crystal; space group; functional; result
ordered Ta0.25Nb0.75B; Pm-3m, no. 221; SG4; "unit cell volume (8 atoms) 95.39 Å³; volume per atom 11.92 Å³"
TaNb; Cmmm, no. 65; GGA-PBE; "unit cell volume 72.86 Å³; number of formula units Z 2"